Simulation summary

formula; space group; system; functional; median speed (heat carriers along the worst direction) [km/s]; median lifetime (heat carriers along the worst direction) [ps]
orthorhombic CaSc2O4; Pnma; at 300 kelvin; r²SCAN; 3.3; 5.9